Calculations on tetragonal Rb<sub>2</sub>IrBr<sub>5</sub> (P4/mmm, No. 123) (at the lattice parameters of Cs<sub>2</sub>IrBr<sub>5</sub>) with DFT (PBEsol) yield a density of states within about 0.2 eV of the Fermi energy of 0.913 states/eV per atom.

With HSE06 hybrid DFT, we obtain for monoclinic Ca<sub>3</sub>SnSi<sub>2</sub>O<sub>9</sub> (P2<sub>1</sub>/c, No. 14) an electronic contribution to the dielectric constant of 2.95, an index of refraction (n) of 1.72, an optical birefringence of 0.012, a sub-gap reflectivity R of 0.070 and an electronic polarisability of 18.1 Å³ per formula unit.

With r2SCAN+rVV10, we obtain for a film of Nb<sub>2</sub>GaC(0001) on BaO(100) a closest atomic contact across the interface of 2.06 Å and a dipole-induced potential shift at the interface of 3.92 eV.

With r2SCAN meta-GGA, we obtain for monoclinic Mn<sub>3</sub>Bi<sub>2</sub>Se<sub>2</sub> (C2/m, No. 12) a N(E<sub>F</sub>) with SOC of 0.36 per eV per atom.

Calculations on Mo on As's site in Ba3(AsO4)2 (R-3m) with r2SCAN with HSE06 band edges yield a (0/+1) CTL above the VBM of 4.56 eV, a (0/+1) CTL below the CBM of 1.72 eV, a (-1/0) CTL above the VBM of 5.40 eV and a (-1/0) CTL below the CBM of 0.88 eV.

Calculations on orthorhombic Ba<sub>4</sub>Ti<sub>3</sub>O<sub>10</sub> (Fmm2, No. 42) with r2SCAN meta-GGA yield a volume of 14.0 A^3/atom.

Calculations on Sc2MgRh3 (P-3m1) with r2SCAN meta-GGA yield a volume of 15.9 A^3/atom.

With PBEsol, with HSE06's band energies, we obtain for tetragonal ordered In<sub>0.2</sub>Al<sub>0.8</sub>Sb (I-4, No. 82) (carriers: holes) an acoustic-phonon contribution to the hole resistivity, to the nearest 5% of 25 % and a HSE06 valence-band density-of-states mass of 0.59 m_e.

With r2SCAN+rVV10, we obtain for monoclinic KSnBrF<sub>2</sub> (P2<sub>1</sub>/m, No. 11) a calculated E<sub>g</sub>^dir (with SOC) of 3.97 eV.

With r2SCAN meta-GGA, we obtain for CuSiAsS (R3m) (at 300 K) a κ<sub>ph</sub> of 15 W/mK, an isotope-pure lattice thermal conductivity (LTC) of 15 W/mK, a lattice contribution to the thermal conductivity with 100 nm grains of 6.5 W/mK, a lattice contribution to the thermal diffusivity of 7.7 mm²/s, a C<sub>V</sub>/V of 1.92 MJ/(m³ K) and a heat-capacity-weighted anharmonic linewidth-to-frequency ratio in percent of 1.3.

Calculations on Nb3SeBr6Cl (P3m1) with r2SCAN+rVV10 yield a Bader volume averaged over Nb sites of 14.0 Å3, a Bader volume averaged over Se sites of 27.2 Å3, a Bader volume averaged over Br sites of 30.6 Å3 and a Bader volume averaged over Cl sites of 26.9 Å3.

With r2SCAN meta-GGA, we obtain for hexagonal BaCaGa<sub>2</sub>Si<sub>2</sub> (P6<sub>3</sub>/mmc, No. 194) an electric field gradient (EFG) V<sub>zz</sub> at barium nuclei of -2.49 ×10²¹ V/m², an asymmetry parameter of the electric field gradient at Ba of 0.00, a size of the Ba NMR quadrupolar coupling C<sub>Q</sub> of 14.2 MHz, a Ba NQR frequency ν<sub>NQR</sub> (highest line) of 7.10 MHz, an electric field gradient (EFG) V<sub>zz</sub> at calcium nuclei of 0.70 ×10²¹ V/m² and an asymmetry parameter of the electric field gradient at Ca of 0.00.

With TASK, we obtain for Ba2Mg2As2O (I4/mmm) a direction-averaged hole mass m<sub>h</sub> (harmonic mean) of 0.579 m_e.

With r2SCAN+rVV10, we obtain for trigonal GdBi<sub>4</sub>CrGe<sub>6</sub>Te<sub>15</sub> (P3, No. 143) a density ρ of 6.87 g/cm3, an energy above the convex hull of competing phases of 65 meV per atom and a cohesive energy of 3.24 eV/atom.

Calculations on tetragonal Ba<sub>3</sub>Yb<sub>2</sub>O<sub>5</sub>Cl<sub>2</sub> (I4/mmm, No. 139) with r2SCAN meta-GGA yield a Ba 5p orbital occupancy per atom of 5.9, a DOS-weighted average of E − E<sub>VBM</sub> over occupied Ba 5p states of -11.93 eV, an Yb 5d orbital occupancy per atom of 1.3, a DOS-weighted average of E − E<sub>VBM</sub> over occupied Yb 5d states of -2.77 eV, an Yb 4f orbital occupancy per atom of 13 and a DOS-weighted average of E − E<sub>VBM</sub> over occupied Yb 4f states of -1.36 eV.

With r2SCAN+rVV10, we obtain for monoclinic C<sub>16</sub>H<sub>14</sub>N<sub>4</sub>O (P2<sub>1</sub>, No. 4) a volume of 9.5 A^3/atom.